First-principles data

formula & symmetry & theory & result \\
\hline
Au$_3$BaO$_6$Sr$_2$ & C2/m & GGA-PBEsol & unit-cell volume (24 atoms) 490.4 Å³; volume per atom 20.43 Å³ \\
AsIn$_3$P$_2$ & Pmn2$_1$ & PET-OMAD-S (machine-learned potential) & volume of the conventional unit cell 315.8 Å³; number of formula units Z 2 \\
caesium bismuth bromide (Cs$_3$Bi$_2$Br$_9$) & R32 & r2SCAN+rVV10 & volume of the unit cell (hexagonal axes, Z = 3) 1736 Å³; volume per atom 41.34 Å³ \\
AlBe$_4$Co & F$\bar{4}$3m & GGA-PBE & unit cell volume (Z = 4) 212.2 Å³ \\
MgPb$_4$SSe$_5$Sn & Pm & GGA-PBE & volume of the conventional unit cell (Z = 1) 334.5 Å³ \\
CrN$_2$Na & I$\bar{4}$2d & GGA-PBE & unit cell volume 216.4 Å³; number of formula units Z 4 \\
Fe$_2$Si$_3$Y$_3$ & Cmcm & r²SCAN & unit cell volume (32 atoms) 604.2 Å³; volume per atom 18.88 Å³ \\
Bi$_2$Sn$_2$Te$_5$ & P$\bar{3}$m1 & r2SCAN+rVV10 & volume of the unit cell 301.9 Å³; number of atoms in the cell 9 \\